Computed values

r²SCAN+U run on Ni3SnP4O16 (Pm, no. 6) finished: states at the Fermi level per eV per atom of its element (Ni 3d) = 0.15, states at the Fermi level per eV per atom of its element (Sn 5s) = 0.001, states at the Fermi level per eV per atom of its element (Sn 5p) = 0.001, states at the Fermi level per eV per atom of its element (P 3p) = 0.004, states at the Fermi level per eV per atom of its element (O 2p) = 0.087
r²SCAN + spin-orbit coupling run on BaSr2As2O8 (R-3m, no. 166), hole carriers (remark: The holes are so heavy that they may hop rather than move in bands, which the calculation assumes) finished: highest power factor over relaxation time (300 K) = 16 ×10¹⁰ W/(m K² s), highest power factor over relaxation time (600 K) = 19 ×10¹⁰ W/(m K² s), highest power factor over relaxation time (900 K) = 20 ×10¹⁰ W/(m K² s)
r²SCAN+U run on FeTaO4 (I41md) finished: energy of formation = -2.57 eV/atom
r²SCAN run on Ba2ZnB2O6 (R-3m, no. 166) finished: nearest neighbours (B–O) = 1.39 Å, nearest neighbours (Zn–O) = 2.14 Å, nearest neighbours (Ba–O) = 2.74 Å
r²SCAN run on Zr2GeSiS2 (P-4m2) finished: nearest neighbours (Ge–Si) = 2.54 Å, nearest neighbours (Zr–S) = 2.68 Å
r²SCAN run on La2RhPd3In2 (P3m1) finished: field gradient Vzz (Rh) = 3.10 ×10²¹ V/m², field gradient's asymmetry (Rh) = 0.00
r²SCAN shifted to the HSE06 gap run on PdZnF6 (R-3, no. 148) finished: refractive index at 589 nm (across c) = 1.90, refractive index at 589 nm (along c) = 1.94
r²SCAN run on In3Cu2PtSc3 (P-62m, no. 189) finished: reflectance (450 nm) = 41 %, reflectance (550 nm) = 58 %, reflectance (633 nm) = 60 %, reflectance (650 nm) = 59 %
r²SCAN run on Eu2FeH6 (Fm-3m), -0.5% biaxial strain in the (001) plane finished: largest spin moment on one atom = 6.792 μB, energy relative to the unstrained cell = 0.225 meV/atom, mean in-plane stress, positive in tension = -0.687 GPa
HSE06+D3 run on Cd9Sb4As2 (C2/m, no. 12) finished: theoretical band gap = 0.00 eV
rVV10 run on GeSc2Te4 (R-3m), +0.5% biaxial strain in the (0001) plane (remark: without LO-TO splitting) finished: top optical phonon = 229 cm-1
r²SCAN+rVV10 with HSE06 band edges run on GaSe2 (P1, no. 1), H interstitial finished: unpaired electrons (charge +1) = 0.00, unpaired electrons (charge 0) = 1, unpaired electrons (charge -1) = 0.00
HSE06 run on PuPaNa2Se4 (P2/m, no. 10) finished: theoretical band gap = 0.00 eV
r²SCAN+rVV10 run on C15H15N5O3Zn (P-1) finished: energy of formation = -0.22 eV/atom
HSE06 run on HfAgCuRb2Te4 (C222, no. 21), at 4 GPa finished: theoretical band gap = 1.75 eV
r²SCAN run on In7Sc8AgF48 (R-3, no. 148) finished: density = 3.77 g/cm³, energy above competing phases = 8 meV/atom, cohesive energy = 4.89 eV/atom
r²SCAN+U run on Fe0.5Rh1.5O3 (R-3c), random alloy finished: energy of formation = -1.14 eV/atom
HSE06 run on CuLa2PS5 (Ima2, no. 46) (remark: without LO-TO splitting) finished: top optical phonon = 496 cm-1
r²SCAN run on Au2Th (P6/mmm, no. 191) finished: electron phonon coupling lambda = 0.39, three lowest branches share of lambda = 42 %, superconducting temperature = 0.11 K, superconducting temperature anisotropic = 0.13 K, superconducting temperature by McMillan's formula = 0.13 K, superconducting temperature by Allen and Dynes formula = 0.13 K
HSE06 run on Zn3Pb3Te5Se (Cm, no. 8) finished: theoretical band gap = 1.02 eV
r²SCAN+rVV10 with HSE06 band edges run on ZrS3 (P2_1/m, no. 11), P substituting for S, 2e (0.03, 0.25, 0.83) finished: transition level above valence band (+3/+2) = 0.20 eV, transition level below conduction band (+3/+2) = 1.79 eV, transition level above valence band (+2/+1) = 0.48 eV, transition level below conduction band (+2/+1) = 1.51 eV, transition level above valence band (+1/0) = 1.00 eV, transition level below conduction band (+1/0) = 0.98 eV
PBEsol run on Ag8Ga (I4/mmm) finished: density of states within about 0.2 eV of the Fermi level = 0.275 states/eV per atom
r²SCAN run on AlAu6Mg5 (Immm, no. 71) finished: nearest neighbours (Au–Al) = 2.71 Å, nearest neighbours (Mg–Au) = 2.79 Å
HSE06 run on Tl2SnHg2Te4 (C2/m) finished: theoretical smallest direct gap = 1.093 eV
r²SCAN run on Mn8Pr4GeSi3C4 (P4mm, no. 99) finished: volume = 17.5 Å³/atom
rev-vdW-DF2 run on ordered Hf0.75Zr0.25O2 (C2/m, no. 12) finished: theoretical widest gap near the Fermi level = 3.775 eV, theoretical gap between filled and empty levels = 3.775 eV
r²SCAN run on MgZn2-type Re2Tm finished: states at the Fermi level per eV per atom of its element (Tm 5d) = 0.37, states at the Fermi level per eV per atom of its element (Re 5d) = 0.74
r²SCAN run on Pd2Sr3Ba2 (C2/m, no. 12) finished: colour CIELAB (L*) = 78, colour CIELAB (a*) = -1, colour CIELAB (b*) = 14, colour CIELAB (C*) = 14
r²SCAN+D3(BJ) run on ZrS2I2 (P-1, no. 2) finished: theoretical band gap = 1.47 eV
HSE06 + spin-orbit coupling run on InCd2CuS4 (I-42m, no. 121), n-type carriers finished: Seebeck coefficient at 300 K (doping 1e+18 per cm³) = -260 μV/K, Seebeck coefficient at 300 K (doping 1e+19 per cm³) = -99 μV/K, Seebeck coefficient at 300 K (doping 1e+20 per cm³) = -27 μV/K
DD-PBE0+SOC run on Rb2LiAlF6 (P-3m1), -3% biaxial strain in the (11-20) plane, other dimensions held finished: theoretical band gap = 13.38 eV
r²SCAN run on VLaO4 (I4_1/a, no. 88) finished: quadrupole coupling size (V) = 4.45 MHz, highest NQR line (V) = 0.955 MHz, field gradient Vzz (O) = 2.67 ×10²¹ V/m², field gradient's asymmetry (O) = 0.48, quadrupole coupling size (O) = 1.65 MHz, highest NQR line (O) = 0.476 MHz